| Compound | Symmetry | Functional | Density of states within about 0.2 eV of the Fermi level [states/eV per atom] |
|---|---|---|---|
| rhombohedral Al₄BNSb₄ | R3m, No. 160 | LDA | 0.159 |